Calculated properties

Task: estimate the DFT (r2SCAN) result for rhombohedral CaSnN2 (space group R-3m).
Answer: dE_g/dP 55.4 meV/GPa, calculated band gap volume deformation potential -8.76 eV, calculated volume deformation potential of the minimum direct band gap -8.76 eV and inverse volume compressibility 158 GPa

Q: What does DFT (r2SCAN) give for orthorhombic PrNi2In (space group Pmma)?
A: The G-modulus is 35.3 GPa, the Young modulus is 93.3 GPa, the Poisson coefficient is 0.32, the D_calc is 8.19 g/cm³, the inverse volume compressibility is 87.1 GPa and the A^U is 3.1.

Task: estimate the r2SCAN+rVV10 and r2SCAN result for orthorhombic Ca5In2Sb6 (space group Pbam).
Answer: αe 0.377, polaron binding energy E_pol (electron) 8.2 meV, e⁻ polaron eff. mass 0.31 m0, hole Fröhlich parameter αh 0.529, stabilisation energy of the hole polaron 11 meV and polaronic hole mass 0.47 m0

Task: estimate the DFT (r2SCAN) result for the orthorhombic SrPtIn (101) surface (space group Pnma) (remark: on (101), next to Pt and Sr).
Answer: N2 dissociation barrier relative to the adsorbed molecule at the r2SCAN level 3.02 eV, Ea(N2(g) dissociative adsorption, r2SCAN) 2.85 eV and N2 dissociation TS energy (r2SCAN) 2.853 eV

Task: estimate the r2SCAN+rVV10 result for an orthorhombic Nb2B3 (010)/monoclinic Te2O5 (001) stack.
Answer: minimum interfacial distance 1.92 Å and interface dipole barrier -2.36 eV

Q: What does DFT (r2SCAN) give for LaP3O9 (space group C2221)?
A: The VB1–VB2 splitting is 0.00 eV.

Q: What does r2SCAN+rVV10 give for Rb5CmO4 (space group Pmmn)?
A: The convex hull distance ΔE_hull is 0.0 meV per atom, the E_coh is 3.75 eV/atom, the D_calc is 4.90 g/cm³, the net magnetic moment is 0.00 μB per formula unit and the E_form (SOC) is -1.789 eV/atom.

Task: estimate the r2SCAN+SOC result for orthorhombic CuPSe (space group Pnma) (remark: The undoped crystal's own electrons and holes change the coefficient by 10 μV/K or more up to 10²¹ per cm³ at 300 K, up to 10²¹ at 600 K and up to 10²¹ at 900 K, and the second set's often at heavier doping and lower temperature too. Those values, of which some even have their sign reversed, hang on the overlap, and on giving electrons and holes the same relaxation time. r2SCAN can close a real gap).
Answer: electrical conductivity per relaxation time σ/τ of the undoped material at room temperature 45 ×10¹⁸ per Ω m s, electrical conductivity per relaxation time σ/τ of the undoped material at 600 K 51 ×10¹⁸ per Ω m s and electrical conductivity per relaxation time σ/τ of the undoped material at 900 K 59 ×10¹⁸ per Ω m s

Task: estimate the DFT (r2SCAN) result for cubic KMgBO3 (space group P2_13) (at 300 K).
Answer: frequency at 50% cumulative lattice thermal conductivity for 100 nm grains 70 cm⁻¹ and frequency at 90% cumulative lattice thermal conductivity for 100 nm grains 182 cm⁻¹

Task: estimate the r2SCAN+U result for triclinic BaCr2PaO8 (space group P-1).
Answer: conduction-band effective mass 32.00 m0

Q: What does r2SCAN+rVV10 give for orthorhombic PrAgAs2 (space group Pnma)?
A: The incompressibility is 84 GPa.

Q: What does DFT (r2SCAN) give for tetragonal Sc4CSe3 (space group I4/mmm)?
A: The D_calc is 4.741 g/cm³, the nearest-neighbor distance averaged over all atoms is 2.483 Å, the lattice constant a is 5.285 Å, the cell parameter along the c axis is 10.75 Å and the average distance between Se and its 6 nearest neighbours is 2.735 Å.

Task: estimate the vdW-DF2 result for tetragonal BaAgP (space group I4_1md).
Answer: calculated bandgap energy 0.00 eV

Task: estimate the DFT (r2SCAN) result for trigonal BaZnO2 (space group P3_121).
Answer: D_calc 5.80 g/cm³, E_compound − E_competing phases -11 meV per atom and E_coh 4.56 eV/atom

Task: estimate the DFT-PBEsol result for hexagonal HfPdGe (space group P6_3mc).
Answer: lowest ω_opt(Γ) (< 0 if imaginary) 90.92 cm⁻¹, basal-plane ρe-ph at room temperature 46.03 micro-ohm cm, c-axis resistivity due to electron-phonon scattering at room temperature 96.00 micro-ohm cm, electron-phonon coupling constant λ 0.338 and 300 K electron mean free path 13.59 nm

Task: estimate the WC result for Sc6HfZrO2 (space group Cm).
Answer: density of states within about 0.2 eV of the Fermi energy 1.152 states/eV per atom

Q: What does r2SCAN with HSE06 band edges give for O vacancy in HfGeO4 (space group I41/a) (remark: further charges may be stable)?
A: The no-phonon line energy for hole trapping by the defect in charge state +1 is 3.15 eV, the Franck-Condon shift dFC for capture of a hole by a center of charge +1 is 2.31 eV, the average phonon energy for hole capture in charge state +1 is 33 meV, the Huang–Rhys factor S (lower bound, hole capture, q = +1) is 69.5 and the classical activation barrier to radiationless hole capture at a centre of charge +1 is 0.08 eV.

Q: What does rev-vdW-DF2 give for monoclinic SbAlBr6 (space group C2/m)?
A: The E_form is -1.10 eV/atom.

Task: estimate the hybrid DFT (HSE06) result for rhombohedral Ni2AgAl4 (space group R3m).
Answer: E_form -0.18 eV/atom

Task: estimate the DFT (r2SCAN) result for monoclinic ordered Sc0.5Ga0.5N (space group P2/m).
Answer: lowest ω_opt(Γ) (< 0 if imaginary) 64.46 cm⁻¹, mean electronic dielectric constant ε∞ 8.311 and mean long-wavelength refractive index 2.883

Q: What does r2SCAN+rVV10 give for the Rh (001)/BaO-terminated BaSnO3 (001) (cubic perovskite type) interface?
A: The interlayer distance at the interface is 2.36 Å.

Q: What does r2SCAN+rVV10 with HSE06 band edges give for hexagonal MoTe2 (0001)/X1-La2SiO5 (10-1)?
A: The valence band offset ΔEv (positive if lower in La2SiO5) is 1.88 eV and the conduction band offset ΔEc (positive if lower in La2SiO5) is -3.15 eV.

Task: estimate the DFT (r2SCAN) result for tetragonal CuZnSe2 (space group P-4m2).
Answer: optical transmission window width above the lowest-energy plasmon 0.00 eV, hyperbolic window width ΔE 0.20 eV, C*ab 23, lightness index L* 31, color coordinate a* 14 and b* -17

Task: estimate the DD-r2SCANH result for tetragonal BeCdSn2P4 (space group I-4).
Answer: calculated bandgap energy 1.56 eV